DFT results

compound	space group	method	thermal expansion at 300 K (a) [ppm/K]	thermal expansion at 300 K (b) [ppm/K]	thermal expansion at 300 K (c) [ppm/K]
CrB-type CaSi	-	r²SCAN	14.0	15.4	9.3
Ba2TaN3	C2/c	r²SCAN	7.0	11.7	12.8